a-Al2SiO5, H substituting for O (HO) by DFT-HSE06 (remark: this method failed its lab check; a learned potential made the glass; HSE06 spreads holes too much in silica; the carrier often lies away from the defect) -> std. dev. of the +1/-1 charge transition level (above VBM, over sites) 0.29 eV
a-SiN1.333, S substituting for N (SN) by DFT-HSE06 (remark: this method failed its lab check in oxides; a learned potential made the glass; the carrier often lies away from the defect) -> std. dev. of the +2/+1 charge transition level (above VBM, over sites) 0.22 eV, std. dev. of the +1/0 charge transition level (above VBM, over sites) 0.41 eV
a-Si4N2O5, F substituting for O (FO) by DFT-HSE06 (remark: this method failed its lab check in oxides; a learned potential made the glass; HSE06 spreads holes too much in silica; the carrier often lies away from the defect) -> std. dev. of the +1/0 charge transition level (above VBM, over sites) 0.50 eV, std. dev. of the +1/-1 charge transition level (above VBM, over sites) 0.45 eV
a-LaAlO3, Nb substituting for Al (NbAl) by DFT-HSE06 (remark: this method failed its lab check; a learned potential made the glass) -> std. dev. of the +2/+1 charge transition level (above VBM, over sites) 0.38 eV, std. dev. of the +1/0 charge transition level (above VBM, over sites) 0.29 eV, std. dev. of the 0/-1 charge transition level (above VBM, over sites) 0.29 eV
a-ZrO2, Ti in an interstitial position (Ti_i) by DFT-HSE06 (remark: this method failed its lab check; a learned potential made the glass; the carrier often lies away from the defect) -> std. dev. of the +2/0 charge transition level (above VBM, over sites) 0.21 eV
amorphous Hf2Si2O5N2, interstitial N by DFT-HSE06 (remark: this method failed its lab check in oxides; a learned potential made the glass) -> std. dev. of the +1/0 charge transition level (above VBM, over sites) 0.47 eV, std. dev. of the 0/-1 charge transition level (above VBM, over sites) 0.69 eV, std. dev. of the -2/-3 charge transition level (above VBM, over sites) 0.45 eV, std. dev. of the +1/-1 charge transition level (above VBM, over sites) 0.49 eV, std. dev. of the 0/-2 charge transition level (above VBM, over sites) 0.26 eV, std. dev. of the -1/-3 charge transition level (above VBM, over sites) 0.52 eV
amorphous Ga2O3, S on Ga's site by DFT-HSE06 (remark: this method failed its lab check; a learned potential made the glass; often metastable) -> std. dev. of the +3/+2 charge transition level (above VBM, over sites) 0.36 eV, std. dev. of the +1/0 charge transition level (above VBM, over sites) 0.37 eV
amorphous HfO2, interstitial B by DFT-HSE06 (remark: this method failed its lab check; a learned potential made the glass) -> std. dev. of the +3/+2 charge transition level (above VBM, over sites) 0.27 eV, std. dev. of the +2/+1 charge transition level (above VBM, over sites) 0.57 eV, std. dev. of the +3/+1 charge transition level (above VBM, over sites) 0.30 eV
a-In2O3, N substituting for O (NO) by DFT-HSE06 (remark: this method failed its lab check; a learned potential made the glass) -> std. dev. of the 0/-1 charge transition level (above VBM, over sites) 0.29 eV
a-Al2HfO5, C in an interstitial position (C_i) by DFT-HSE06 (remark: this method failed its lab check; a learned potential made the glass) -> std. dev. of the +4/+3 charge transition level (above VBM, over sites) 0.37 eV, std. dev. of the +3/+2 charge transition level (above VBM, over sites) 0.54 eV, std. dev. of the +2/+1 charge transition level (above VBM, over sites) 0.30 eV, std. dev. of the 0/-1 charge transition level (above VBM, over sites) 0.21 eV, std. dev. of the -1/-2 charge transition level (above VBM, over sites) 0.44 eV, std. dev. of the -2/-3 charge transition level (above VBM, over sites) 0.43 eV
a-InGaZnO4, Te substituting for In (TeIn) by DFT-HSE06 (remark: this method failed its lab check; a learned potential made the glass) -> std. dev. of the +3/+2 charge transition level (above VBM, over sites) 0.42 eV, std. dev. of the +2/+1 charge transition level (above VBM, over sites) 0.30 eV, std. dev. of the +3/+1 charge transition level (above VBM, over sites) 0.34 eV